Calculations on bcc Nb with optB86b-vdW yield a unit cell volume (2 atoms) of 35.94 Å³.
Calculations on Ir7Al (space group Immm) with PBEsol yield a unit cell volume of 223.9 Å³, a number of atoms in the cell of 16 and a volume per atom of 13.99 Å³.